Al4Mo (space group Cm) | r2SCAN meta-GGA | magnetization M 0.0 μ_B/atom
SnPu3 (space group P4mm), +1.5% biaxial strain in the (100) plane, other dimensions held | r2SCAN meta-GGA | magnetization M 0.0 μ_B/atom